Calculated properties

With r2SCAN meta-GGA, we obtain for CoU2S5 (space group C2/c) (at 300 K) a lattice thermal conductivity of 1.1 W/(m K), an isotopically pure lattice thermal conductivity of 1.1 W/(m K), a lattice thermal conductivity in 100 nm grains of 0.95 W/(m K), a lattice thermal diffusivity of 0.56 mm²/s, an isochoric heat capacity of 1.94 MJ/(m³ K) and a heat capacity weighted anharmonic linewidth percent of frequency of 4.5.
With r2SCAN+rVV10, we obtain for orthorhombic CsAgUTe3 (space group Cmcm, orthorhombic) (at 300 kelvin) a lattice thermal conductivity of 1.3 W/(m K), an isotopically pure lattice thermal conductivity of 1.3 W/(m K), a lattice thermal conductivity in 100 nm grains of 0.98 W/(m K), a lattice thermal diffusivity of 1.1 mm²/s, an isochoric heat capacity of 1.14 MJ/(m³ K) and a heat capacity weighted anharmonic linewidth percent of frequency of 2.1.
Calculations on Sr2ZnSbP (space group Cmc21) (at 300 K) with r2SCAN+rVV10 yield a lattice thermal conductivity (a) of 3.5 W/(m K), a lattice thermal conductivity (b) of 1.5 W/(m K) and a lattice thermal conductivity (c) of 1.7 W/(m K).
Calculations on trigonal InGaWO6 (space group P-31c, trigonal) (at 300 kelvin) with r2SCAN meta-GGA yield a lattice thermal conductivity of 6.5 W/(m K), an isotopically pure lattice thermal conductivity of 6.5 W/(m K), a lattice thermal conductivity in 100 nm grains of 4.1 W/(m K), a lattice thermal diffusivity of 2.4 mm²/s, an isochoric heat capacity of 2.73 MJ/(m³ K) and a heat capacity weighted anharmonic linewidth percent of frequency of 2.8.
With r2SCAN meta-GGA, we obtain for monoclinic TmP5 (thulium pentaphosphide) (space group P21/m, monoclinic) (at 300 kelvin) a lattice thermal conductivity of 7.6 W/(m K), an isotopically pure lattice thermal conductivity of 7.6 W/(m K), a lattice thermal conductivity in 100 nm grains of 4.1 W/(m K), a lattice thermal diffusivity of 4.3 mm²/s, an isochoric heat capacity of 1.77 MJ/(m³ K) and a heat capacity weighted anharmonic linewidth percent of frequency of 0.92.
Experiment gives ZnO (hexagonal, P63mc) a thermal conductivity of 54 W/(m K) (300 K, mean over crystal axes). With r2SCAN meta-GGA, we obtain for rock-salt ZnO (space group Fm-3m) (at 300 K) a lattice thermal conductivity of 10 W/(m K), an isotopically pure lattice thermal conductivity of 10 W/(m K), a lattice thermal conductivity in 100 nm grains of 6.3 W/(m K), a lattice thermal diffusivity of 2.8 mm²/s, an isochoric heat capacity of 3.65 MJ/(m³ K) and a heat capacity weighted anharmonic linewidth percent of frequency of 6.2.
With r2SCAN meta-GGA, we obtain for trigonal Y2O2(CN2) (yttrium oxide carbodiimide) (space group P-3m1, trigonal) (at 600 kelvin) a lattice thermal conductivity of 4.5 W/(m K), an isotopically pure lattice thermal conductivity of 4.5 W/(m K), a lattice thermal conductivity in 100 nm grains of 3.8 W/(m K), a lattice thermal diffusivity of 1.7 mm²/s, an isochoric heat capacity of 2.61 MJ/(m³ K) and a heat capacity weighted anharmonic linewidth percent of frequency of 6.0.
Calculations on NiNb2O6 (space group P321) (at 300 K) with r2SCAN+U yield a lattice thermal conductivity (a) of 3.8 W/(m K), a lattice thermal conductivity (b) of 3.8 W/(m K) and a lattice thermal conductivity (c) of 4.9 W/(m K).